crystal & symmetry & functional & remark & result \\
\hline
BiGeSe$_{2}$I & #12 & r²SCAN+D4 & - & net magnetic moment per f.u. 0.00 μB \\
CrSbO$_{3}$ & #62 & r²SCAN+U & - & magnetic moment per formula unit 0.00 μB \\
HfTaW$_{2}$ & #156 & r2SCAN meta-GGA & - & magnetic moment 0.00 μB/formula unit \\
Cu$_{2}$Hg$_{2}$SnSe$_{5}$ & #9 & r²SCAN+rVV10 & - & net moment 0.00 μB/formula unit \\
Co$_{4}$RhNi & #187 & DFT-LDA & another spin order may be lower & magnetic moment 7.30 μB per formula unit \\
FePd & #221 & AM05 & not the ground state & total magnetic moment 3.41 μB per formula unit \\
ZnGa2SnN4 & Cmc21 & r2SCAN meta-GGA & - & net magnetic moment per f.u. 0.00 μB \\
Cu$_{2}$ZnCl$_{4}$ & #82 & r²SCAN+rVV10 & - & total magnetic moment 0.00 μB per formula unit \\
CrWB$_{4}$ & #191 & r2SCAN meta-GGA & other calculations of this phase find no net moment & net moment per formula unit 2.37 μB \\
InReN$_{2}$ & #122 & r2SCAN meta-GGA & - & magnetic moment 0.00 μB per formula unit \\
Na$_{2}$PbP$_{4}$O$_{12}$ & #125 & HSE06 hybrid DFT & - & total magnetic moment 0.00 μB/formula unit \\
CrTe$_{3}$ & #11 & optB88-vdW & another spin order may be lower & net magnetic moment per f.u. 1.86 μB \\
Y$_{3}$Te$_{5}$ & #47 & r²SCAN+rVV10 & - & total spin moment 0.00 μB per formula unit \\
Zr$_{6}$C$_{5}$ & #12 & r2SCAN meta-GGA & - & total magnetic moment 0.00 μB per formula unit \\
ZrFe2In & P4/mmm & MS0 & another spin order may be lower & net moment per formula unit 3.71 μB \\
HfAuGa & #187 & r2SCAN meta-GGA & - & net magnetic moment per f.u. 0.00 μB \\